First-principles data

DFT (r2SCAN) predicts that tetragonal AlCd$_{2}$AgS$_{4}$ (I$\bar{4}$2m) has an enthalpy of formation of -0.86 eV/atom.
r²SCAN+rVV10 predicts that orthorhombic Pt$_{5}$Cr (Cmmm) has an enthalpy of formation of -0.24 eV/atom.
Experiment gives K2O (Fm-3m) a formation enthalpy of -86.4 kcal/mol (anti-fluorite, 298 K). BLYP predicts that antifluorite K2O (Fm-3m) has an enthalpy of formation of -1.15 eV/atom.
DFT (r2SCAN) gives hexagonal Cr$_{5}$P$_{3}$ (P6$_{3}$/mcm) an enthalpy of formation of -0.34 eV/atom.